Crystal  Symmetry  Theory  Result  experiment
YAl₆SiP₈  P3m1, #156  a learned potential, quasi-harmonic to first order, on a structure that the potential relaxed and DFT didn't  mean linear thermal expansion at 300 K by a learned potential 4.7 10⁻⁶/K; mean linear thermal expansion from 300 to 1000 K by a learned potential 5.7 10⁻⁶/K; mean Grüneisen parameter at 300 K by a learned potential 0.74; thermal pressure coefficient at 300 K by a learned potential 1.25 MPa/K; thermal expansion along a at 300 K by a learned potential 5.4 10⁻⁶/K; thermal expansion along b at 300 K by a learned potential 5.4 10⁻⁶/K  -
Fe₂CoP  I4̄, #82  GGA-PBE  density 7.55 g/cm³; energy above competing phases 61 meV/atom; cohesive energy 4.94 eV/atom; states at Fermi level 0.99 per eV per atom  -
K₂TiP₂  Ibam, #72  HSE06  calculated band gap 1.09 eV  -
potassium tetrafluoroaurate (KAuF₄)  I4/mcm, #140  r²SCAN  density 5.07 g/cm³; cohesive energy 3.26 eV/atom  density = 5.07 g/cm³ (KBrF4 type, powder, X-ray density)